Simulation summary

Au-In compound Au<sub>3</sub>In<sub>4</sub> [#12], neutral vacant indium site (VIn) (10-fold site), 28-atom cell, Au-rich / PET-MAD-S 1.6 (machine-learned potential) (remark: doubtful) / defect formation enthalpy ΔH<sub>f</sub> 0.33 eV